Simulation summary

Crystal, Symmetry, System, Method, Theoretical electronic band gap [eV]
Ra2NpS4 (radium neptunium sulfide), Pbam, -, HSE06, 2.42
LiLaPd2Ge2 (lithium lanthanum palladium germanide), P-3m1, -, r2SCAN, 0.00
MgCd4O5, R-3m, -, HSE06, 1.49
In2AlP3 (indium aluminum phosphide), I-4m2, -, HSE06, 2.16
Ag3F2, P63/mmc, -, HSE06, 0.00
Sr2Mn4Si3Ge, Amm2, at 6 GPa, HSE06, 0.00
Cd3Hg2Se5, I-4m2, "+2% uniaxial strain along [100], other dimensions held", PBEsol, 0.00
Ni0.5Mg0.5O, Fm-3m, random-alloy phase, HSE06, 4.87